Calculated properties

When ordered BaSb0.25As0.75 [P1] is calculated with r2SCAN, the energy of mixing from BaSb and BaAs in the C2/m structure is 18.20 meV/atom.